Calculated properties

WC predicts that AgAuCaCdMg (#20) has a volume of 22.1 Å3/atom.
r2SCAN+rVV10 predicts that Ag2GeSTe3Zn (#8) has a density of 5.80 g cm⁻³, a decomposition energy ΔEd (compound minus competing phases) of 86 meV atom⁻¹ and a cohesive energy of 3.04 eV atom⁻¹.
r2SCAN meta-GGA gives MgZnW2N4 (P-3m1) a B/G of 1.84, a longitudinal wave velocity of 6.70 km s⁻¹, a speed of sound (transverse waves) of 3.76 km s⁻¹, an average sound speed v_avg of 4.19 km s⁻¹, a Debye temperature TD of 584 K and a κL,min of 1.7 W/m-K.
r2SCAN meta-GGA predicts that C4Hf5O (#12) has a N(EF) of 0.22 per eV per atom.
r2SCAN+rVV10 gives CrBr3 (C2/m) a sliding energy barrier of 1.03 meV/Å^2 and a sliding barrier ΔE_slide (larger value if there are two inequivalent gaps) of 1.03 meV/Å^2.
DFT (PBEsol) predicts that a neutral vacancy on the palladium sublattice (V_Pd) (12-fold site) in AlPd5Ta (#123) (simulation box of 28 atoms) has a density of states within about 0.4 eV of the Fermi energy of 0.404 states/eV per atom.
r2SCAN meta-GGA gives CaHgO2 (R-3m) (at 300 K) a size of cubic forces relative to harmonic forces in per cent for classical thermal motion of 19, a percent of heat-carrying phonon scattering due to four-phonon processes of 6 and a 100 × κC/(κP + κC) of 1.
r2SCAN meta-GGA gives As5Cs2Ga3O18 (#15) a hull distance of 0.0 meV atom⁻¹, a cohesive energy of 4.36 eV atom⁻¹ and a density of 4.37 g cm⁻³. When As5Cs2Ga3O18 (monoclinic) is measured, the density is 4.384 g/cm³ (single crystal, calculated from X-ray cell).
r2SCAN meta-GGA predicts that a random substitutional alloy of LaPd2GaSb (#129) has a mixing enthalpy of -13.4 meV atom⁻¹, a regular-solution interaction parameter of -0.134 eV per shared site, a density of 8.48 g cm⁻³ and a (V − V_Vegard)/V_Vegard of 0.1 %.
r2SCAN meta-GGA predicts that SnNb2O6 (C2/c) (at 300 K) has a phononic part of the thermal conductivity of 2.4 W/m-K, an isotope-pure lattice thermal conductivity (LTC) of 2.4 W/m-K, a phonon thermal conductivity κph in grains of size 100 nm of 2.0 W/m-K, a thermal diffusivity of the lattice of 0.95 mm²/s, a volumetric specific heat at constant volume of 2.48 MJ/(m³ K) and a heat-capacity-weighted anharmonic phonon linewidth as a percentage of frequency of 4.1.
r2SCAN meta-GGA gives La2Mg3Zn2 (C2/m) a ⟨V_Bader⟩(La) of 27.7 Å^3, a ⟨V_Bader⟩(Mg) of 17.8 Å^3 and a ⟨V_Bader⟩(Zn) of 34.5 Å^3.
PBEsol+DMFT gives Fe substituting for Ni (site 1 of 2) in Ni3Se4O10Cl2 (C2/m) (11.1% Fe) (remark: not the ground state) a largest long-lived d-shell local moment in the paramagnetic state of 3.852 μB and a largest instantaneous d-electron local moment of 3.872 μB.
HSE06 hybrid DFT predicts that O4TiZr (#1) has an electronic part of the relative permittivity (εel) of 5.09, a refractive index of 2.26, a n_max − n_min of 0.128, a reflectance R (hν < Eg) of 0.149 and an optical polarizability of 9.07 Å³ per formula unit. In experiments on O4TiZr (Pbcn), the refractive index is 2.2 (film, at 500 nm).
HSE06 hybrid DFT gives the vacancy-carbon pair (V_B–C_N) in hexagonal BN (remark: C_N–v_B(-3) may not be converged; C_N–v_B can rearrange into a lower defect) a trap level Et − Ev (2−/3−) of 5.13 eV and a trap depth Ec − Et (2−/3−) of 0.42 eV.
HSE06 hybrid DFT predicts that Cd3Ga3S2Sb3Se (#8) has a volume of 27.8 Å3/atom.
r2SCAN meta-GGA predicts that SrLa3In4 (P4/mmm) (remark: metallic, and in good metals electrons carry most of the heat) has a B/G of 2.06, a longitudinal wave velocity of 3.46 km s⁻¹, a speed of sound (transverse waves) of 1.88 km s⁻¹, an average sound speed v_avg of 2.09 km s⁻¹, a Debye temperature TD of 197 K and a κL,min of 0.40 W/m-K.
vdW-DF3-opt1 gives the (001) surface of CHf2Zn (#63) (4.5-Å-thick slab) a work function φ of 3.74 eV.
rev-vdW-DF2 predicts that Pt3TiTeSe7 (P3m1) (at 1 GPa) has a density of states within about 0.4 eV of the Fermi energy of 0.425 states/eV per atom.
r2SCAN meta-GGA predicts that Ag4Zn (#166) has an interband contribution to ε2 at 0.5 eV of 32, an interband contribution to ε2 at 0.75 eV of 23, an interband contribution to ε2 at 1 eV of 20, an interband contribution to ε2 at 1.25 eV of 19, an interband contribution to ε2 at 1.5 eV of 10 and an interband contribution to ε2 at 2 eV of 4.8.
r2SCAN meta-GGA gives a random alloy of Ni0.733Co0.267Al (Pm-3m) an E_f of -0.63 eV atom⁻¹.
r2SCAN meta-GGA gives CeFeSb2 (#12) a saturation magnetisation μ_0M_s of 0.25 T.
DFT (PBEsol) predicts that Cd2Hg2ZnS5 (R3m) (remark: doubtful) has a c-axis component of the lattice thermal conductivity tensor at room temperature of 1.009 W/m-K.
r2SCAN meta-GGA gives CrO6Pb3 (#36) a density of 7.37 g cm⁻³, a decomposition energy ΔEd (compound minus competing phases) of 20 meV atom⁻¹ and a cohesive energy of 4.46 eV atom⁻¹.
r2SCAN+rVV10 predicts that Pm-3m NiAl(110) on Cmc21 Sr2Nb2O7(010) (remark: this method failed a lab check: work of separation) has a work of separation (WoS) of 1.20 J m⁻².
r2SCAN meta-GGA predicts that AgH2As3O9 (P-1) has a C24 of -1.2 GPa, a C25 of -12.8 GPa, a C26 of 0.2 GPa, a C34 of -6.4 GPa, a C35 of 7.0 GPa and a C36 of 0.3 GPa.
MEAM (force field) predicts that Ni2V3 (#139) (under uniaxial strain of -1% in the [001] direction) has a volume of 12.6 Å3/atom.
r2SCAN meta-GGA gives AsCHfTi (#186) a hafnium electric field gradient (Vzz) of 0.83 ×10²¹ V/m², an EFG asymmetry parameter η at the Hf site of 0.00, a modulus of the hafnium nuclear quadrupole coupling e²Qq/h of 67.8 MHz, a highest pure quadrupole resonance frequency of hafnium of 14.5 MHz, a titanium electric field gradient (Vzz) of -0.91 ×10²¹ V/m² and an EFG asymmetry parameter η at the Ti site of 0.00.
r2SCAN+rVV10 predicts that KTl2NdBr6 (R3) has an E_f of -1.61 eV atom⁻¹.
r2SCAN meta-GGA gives Al5Zr3 (#47) a Zr 4d partial density of states at the Fermi level per eV per Zr atom of 0.80 and an Al 3p partial density of states at the Fermi level per eV per Al atom of 0.15.
r2SCAN+rVV10 predicts that C10H18N8NiO2 (#2) has a CBM effective mass of 4.20 m0.
CCSD(T) embedded in RPA+ gives Co migration by the interstitial mechanism in MoS2 (bulk 2H, charge +1, unpaired electrons: 2) (remark: The program warned of gap_may_close; The program warned of embedding_open_shell_cut and gap_may_close; this method missed its lab check) an Em in the (0 0 1) plane of 0.56 eV.
PET-MAD-S 1.6 (machine-learned potential) gives P2V (#12) a lowest zone-centre optic mode frequency (negative when imaginary) of 215.6 cm-1.